{"compound": "LuTeCl", "space_group": "Pmmn, No. 59", "method": "r2SCAN+rVV10", "E_f [eV per atom]": -1.99}
{"compound": "Pt-In compound Pt2In3", "space_group": "P-3m1, No. 164", "method": "PET-MAD-S 1.6 (machine-learned potential)", "E_f [eV per atom]": -0.59}
{"compound": "rhenium silicide Re4Si7", "space_group": "Cm, No. 8", "method": "r2SCANh", "E_f [eV per atom]": -0.49}
{"compound": "ordered Al0.5Ga0.5Se", "space_group": "Cm, No. 8", "method": "PET-OMAD-S+D3(BJ) (machine-learned potential)", "E_f [eV per atom]": -0.57}
{"compound": "SmMoO4", "space_group": "C2/c", "method": "r2SCAN+U", "E_f [eV per atom]": -2.88}
{"compound": "V-Mn compound VMn2", "space_group": "Fd-3m, No. 227", "method": "RPA@r2SCAN", "E_f [eV per atom]": -0.08}
{"compound": "AuAlSiSe4", "space_group": "I-4, No. 82", "method": "AM05", "E_f [eV per atom]": -0.44}
{"compound": "AlAs2O6", "space_group": "P63", "method": "r2SCAN", "E_f [eV per atom]": -1.86}
{"compound": "Sr4O3", "space_group": "P-43m", "method": "BEEF-vdW", "E_f [eV per atom]": -2.28}
{"compound": "cesium sodium mercury sulfide CsNaHgS2", "space_group": "I-4m2, No. 119", "method": "mBEEF", "E_f [eV per atom]": -0.94}
{"compound": "Li2In2SiS6", "space_group": "Cc, No. 9", "method": "vdW-DF2", "E_f [eV per atom]": -0.96}
{"compound": "Ga5PAsSb3", "space_group": "R3m, No. 160", "method": "PET-OMat-S (machine-learned potential)", "E_f [eV per atom]": -0.18}
{"compound": "LuHf3Be4Ge4", "space_group": "Fmm2", "method": "r2SCAN", "E_f [eV per atom]": -0.61}
{"compound": "LaYCu2O4", "space_group": "P-3m1", "method": "WC", "E_f [eV per atom]": -2.36}